Computed values

| Formula | Symmetry | Case | observed | Theory | Result |
|---|---|---|---|---|---|
| HgCd2Te2Se | No. 36 | N substituting for Te, in the growth regime where the defect forms most readily | - | r2SCAN+rVV10 with HSE06 band edges | formation energy with Fermi level in mid gap 3.76 eV |
| Mg6RhIr | No. 25 | - | - | r²SCAN | width of hyperbolic range 0.00 eV; mean interband ε2 from 800 to 2500 nm 36 |
| Sn3GeS4 | Pm | - | - | r2SCAN and r2SCAN+rVV10 | highest polar longitudinal frequency 314 cm-1 |
| Pr3CoO6 | No. 36 | - | - | r2SCAN+U | density 6.24 g/cm³; energy above competing phases 13 meV/atom |
| GaNbO4 | I41md | - | - | r2SCAN+SOC | r2SCAN gap with the coupling 2.37 eV |
| Na3AlP2 | No. 72 | electrons in the conduction band | - | HSE06+SOC | Seebeck coefficient at 600 K (doping 1e+18 per cm³) -573 μV/K; Seebeck coefficient at 600 K (doping 1e+19 per cm³) -376 μV/K; Seebeck coefficient at 600 K (doping 1e+20 per cm³) -190 μV/K; Seebeck coefficient at 600 K (doping 1e+21 per cm³) -67 μV/K |
| orthorhombic CsPbBr3 | - | - | - | HSE06 | electronic permittivity 3.70; refractive index 1.92; birefringence 0.112; reflectance below the gap 0.100; electronic polarisability 20.8 Å³ per formula unit |
| Bi2P4O13 | No. 15 | - | - | r²SCAN | elastic constant (C46) -5.0 GPa |
| Rb2P2S6 | No. 71 | - | - | r2SCAN+rVV10 | energy above hull 0.0 meV/atom; cohesive energy 3.54 eV/atom; density 2.65 g/cm³ |
| Pd4Si | No. 125 | - | Pd4Si (amorphous): bulk modulus 182 GPa (293 K) | r²SCAN | bulk modulus 171 GPa |
| ordered Al0.5In0.5F2 | No. 15 | - | - | PET-MAD-S 1.6 (machine-learned potential) | bulk modulus 45 GPa |
| Bi2Cu2O2TeS | No. 99 | - | - | r²SCAN | quadrupole coupling size (O) 0.957 MHz; highest NQR line (O) 0.282 MHz; field gradient Vzz (Te) 14.3 ×10²¹ V/m²; field gradient's asymmetry (Te) 0.00; field gradient Vzz (S) -2.33 ×10²¹ V/m²; field gradient's asymmetry (S) 0.00 |